Calculated properties

r2SCAN meta-GGA run on InNb11Se2W2 (P4/mmm, #123) finished: cell volume (16 atoms) = 301.6 Å³
DFT (PBE) run on BiCd6Ga (R-3m, #166) finished: cell volume (hexagonal axes, 24 atoms) = 591.4 Å³, volume per atom = 24.64 Å³
r2SCAN meta-GGA run on Ga20N22O2Zn5 (Imm2, #44) finished: cell volume (98 atoms) = 1229 Å³, volume per atom = 12.54 Å³
HSEsol run on AsAuPdSbSr (P4/nmm, #129) finished: cell volume = 221.1 Å³, number of atoms in the cell = 10
revPBE run on TiNiGeSi (Pmn21) finished: cell volume = 114.2 Å³, number of formula units Z = 2, volume per atom = 14.27 Å³
mBEEF run on GeHfTa (Fmmm, #69) finished: cell volume = 414.3 Å³, number of atoms in the cell = 24
DFT (PBEsol) run on rock-salt PbSe (Fm-3m) finished: cell volume (8 atoms) = 227.0 Å³
HSE06 hybrid DFT run on YZrPt6 (P4/mmm) finished: cell volume = 132.4 Å³, number of atoms in the cell = 8, volume per atom = 16.55 Å³